DFT results

Ga2Al3P5 (space group R3m) by DFT (r2SCAN) → volume of the conventional unit cell (hexagonal axes) 611.8 Å³, number of formula units Z 3
Rb2LiGdH6 (space group Fm-3m) by DFT (r2SCAN) → volume of the conventional unit cell (Z = 4) 677.6 Å³, volume per atom 16.94 Å³
TlBiTe2 (space group R-3m) by r²SCAN-L → volume of the conventional unit cell (hexagonal axes) 432.4 Å³, number of atoms in the cell 12
Si3C (space group P-3m1) by GFN1-xTB (tight binding) → volume of the conventional unit cell 130.3 Å³, number of formula units Z 2
Cs2TiF6 (space group P-3m1) by DFT (r2SCAN) → volume of the conventional unit cell 166.1 Å³, number of atoms in the cell 9
K3ZnMn2F9 (space group P-3m1) by r²SCAN+U → volume of the conventional unit cell 213.5 Å³, number of formula units Z 1
In2GaAlSb3As (space group P1) by PET-MAD-S 1.6 (machine-learned potential) → volume of the conventional unit cell 241.6 Å³, number of formula units Z 1
K3SbS4 (space group Cmc21) by DFT (r2SCAN) → volume of the conventional unit cell 942.4 Å³, number of atoms in the cell 32
SrIr2Pt2Si4 (space group P42mc) by DFT (r2SCAN) → volume of the conventional unit cell 297.0 Å³, number of formula units Z 2, volume per atom 16.50 Å³
Na3La2PuS6 (space group C2/m) by r²SCAN+rVV10 → volume of the conventional unit cell (Z = 2) 589.2 Å³
Ti2COF (space group P3m1) by r²SCAN+rVV10 → volume of the conventional unit cell 54.45 Å³, number of atoms in the cell 5, volume per atom 10.89 Å³
Fe2Co3Ni (space group Cm) by DFT (PBE) → volume of the conventional unit cell 135.3 Å³, number of atoms in the cell 12, volume per atom 11.28 Å³
La9ScAl4S21 (space group R3) by DFT (r2SCAN) → volume of the conventional unit cell (hexagonal axes) 4966 Å³, number of formula units Z 6
ZrTi3O8 (space group P-4m2) by DFT-LDA → volume of the conventional unit cell 140.7 Å³, number of formula units Z 1, volume per atom 11.73 Å³
Lu2BiSbO6 (space group R3) by DFT (PBEsol) → volume of the conventional unit cell (hexagonal axes, 30 atoms) 460.0 Å³
Nb4CN3 (space group Amm2) by AM05 → volume of the conventional unit cell 172.9 Å³, number of atoms in the cell 16, volume per atom 10.81 Å³
ZrSnO4 (space group I41/a) by SevenNet-l3i5 (machine-learned potential) → volume of the conventional unit cell (Z = 4) 286.6 Å³
In3PAs2 (space group Imm2) by DFT (PBE) → volume of the conventional unit cell (12 atoms) 345.0 Å³
Ta5Mn4Fe (space group P4/mmm) by PET-OMat-S (machine-learned potential) → volume of the conventional unit cell (Z = 1) 143.4 Å³, volume per atom 14.34 Å³
PdPtTe (space group P4/nmm) by r²SCAN+rVV10 → volume of the conventional unit cell (Z = 2) 112.4 Å³
YRu2P2 (space group I4/mmm) by DFT (r2SCAN) → volume of the conventional unit cell (10 atoms) 155.5 Å³, volume per atom 15.55 Å³
PtPd6Ag (space group P4/mmm) by DFT (PBEsol) → volume of the conventional unit cell 118.5 Å³, number of formula units Z 1, volume per atom 14.81 Å³
AlIn2GaPAs3 (space group Cm) by PET-MAD-S 1.6+D3(BJ) (machine-learned potential) → volume of the conventional unit cell 785.6 Å³, number of atoms in the cell 32, volume per atom 24.55 Å³
Ti2SiN4 (space group Cc) by DFT (PBEsol) → volume of the conventional unit cell 306.2 Å³, number of formula units Z 4
In31TiN32 (space group Pm-3m) by r²SCANh → volume of the conventional unit cell (Z = 1) 798.1 Å³
In3Ga2N4As (space group R3m) by hybrid DFT (HSE06) → volume of the conventional unit cell (hexagonal axes) 477.6 Å³, number of formula units Z 3, volume per atom 15.92 Å³
CuAgIn4Sn4 (space group Amm2) by DFT (PBEsol) → volume of the conventional unit cell 465.9 Å³, number of atoms in the cell 20
MgZn3S2TeSe (space group Pm) by SevenNet-0 (machine-learned potential) → volume of the conventional unit cell (8 atoms) 192.0 Å³
AlB4N5 (space group I-4) by PET-MAD-S 1.6 (machine-learned potential) → volume of the conventional unit cell 133.3 Å³, number of atoms in the cell 20
PbMgSSe (space group Amm2) by DFT-LDA → volume of the conventional unit cell (8 atoms) 185.3 Å³
TiVSi4 (space group Amm2) by PET-OMat-S (machine-learned potential) → volume of the conventional unit cell 164.8 Å³, number of atoms in the cell 12
HfTiSn2C4 (space group P3m1) by DFT (PBEsol) → volume of the conventional unit cell (8 atoms) 121.1 Å³, volume per atom 15.14 Å³